Computed values

Within r²SCAN+rVV10, SbCl2F5 (space group P-1) is found to have an elastic constant (C44) of 7.0 GPa, an elastic constant (C55) of 4.2 GPa, an elastic constant (C66) of 4.6 GPa, an elastic constant (C14) of 0.1 GPa, an elastic constant (C15) of 0.1 GPa and an elastic constant (C16) of -0.2 GPa. SrNiCuSi (space group P-3m1) was studied in r²SCAN, where its elastic constant (C11) equals 194 GPa, its elastic constant (C12) equals 64.2 GPa, its elastic constant (C13) equals 22.2 GPa, its elastic constant (C33) equals 124 GPa, its elastic constant (C44) equals 17.9 GPa and its elastic constant (C14) equals -0.5 GPa. HfTiCo2Ir2Al2 (space group P-4m2) was studied in r²SCAN, where its elastic constant (C11) equals 351 GPa, its elastic constant (C12) equals 98.5 GPa, its elastic constant (C13) equals 156 GPa, its elastic constant (C33) equals 296 GPa, its elastic constant (C44) equals 126 GPa and its elastic constant (C66) equals 73.7 GPa. Within r²SCAN+rVV10, Ba2Ca2BiAsO (space group I4mm) is found to have an elastic constant (C11) of 90.8 GPa, an elastic constant (C12) of 33.9 GPa, an elastic constant (C13) of 22.4 GPa, an elastic constant (C33) of 76.2 GPa, an elastic constant (C44) of 22.2 GPa and an elastic constant (C66) of 54.2 GPa. W3CrB4 (space group Amm2) was studied in r²SCAN, where its elastic constant (C11) equals 557 GPa, its elastic constant (C12) equals 200 GPa, its elastic constant (C13) equals 202 GPa, its elastic constant (C22) equals 533 GPa, its elastic constant (C23) equals 222 GPa and its elastic constant (C33) equals 560 GPa. Sc6Zn5Si (space group Cmmm) was studied in r²SCAN, where its elastic constant (C11) equals 171 GPa, its elastic constant (C12) equals 21.6 GPa, its elastic constant (C13) equals 68.8 GPa, its elastic constant (C22) equals 162 GPa, its elastic constant (C23) equals 65.6 GPa and its elastic constant (C33) equals 121 GPa. PdSe2S2 (space group P-1) was studied in r²SCAN, where its elastic constant (C45) equals -4.6 GPa, its elastic constant (C46) equals 2.3 GPa and its elastic constant (C56) equals 6.8 GPa. TiV3O8 (space group Cc) was studied in r²SCAN+U, where its elastic constant (C11) equals 247 GPa, its elastic constant (C12) equals 110 GPa, its elastic constant (C13) equals 152 GPa, its elastic constant (C22) equals 248 GPa, its elastic constant (C23) equals 122 GPa and its elastic constant (C33) equals 266 GPa.